Calculations on Cu2MgGeSeS3 [Cm] with DFT (r2SCAN) yield a unit cell volume (Z = 2) of 320.5 Å³ and a volume per atom of 20.03 Å³.
With DFT (PBE), we obtain for Al4PAs3 [Amm2] a unit cell volume of 365.6 Å³, a number of atoms in the cell of 16 and a volume per atom of 22.85 Å³.
Calculations on ScC2O4Cl3 [C2/m] with r²SCAN+rVV10 yield a unit cell volume of 769.6 Å³ and a number of atoms in the cell of 40.
With DFT (PBEsol), we obtain for dhcp K a unit cell volume of 244.8 Å³ and a number of atoms in the cell of 4.